Calculated properties

Crystal & Symmetry & Method & Remark & Energy of formation [eV/atom] \\
\hline
cesium tin chloride & R3c & r²SCAN+rVV10 & - & -1.7 \\
Sr3Cu2Ga2 & Pbcm & DFT-r2SCAN & - & -0.3 \\
CoIn2GeO6 & R3 & r²SCAN+U & - & -1.8 \\
Rb12PuO7 & R-3 & r²SCAN+rVV10 & - & -1.4 \\
IrHgS4 & P2/m & RPA@r²SCAN & doubtful: it includes the strain energy of another functional's geometry & -0.3 \\
NbNi4 & I4/m & SevenNet-0 (machine-learned potential) & - & -0.3 \\
Co2AlGe & P4/mmm & RPA@PBEsol & doubtful: it includes the strain energy of another functional's geometry & -0.2 \\
Co2Ga2GeO8 & C2/m & r²SCAN+U & - & -1.7 \\
Tb2OI2 & R-3m & rev-vdW-DF2 & - & -1.9 \\
SrZnCr(PO4)2 & P-1 & r²SCAN+U & - & -2.6 \\
ScIn2AuO6 & P-1 & vdW-DF-cx & - & -1.8 \\
Mg3ZrPt2 & Pmc21 & DFT-r2SCAN & - & -0.8 \\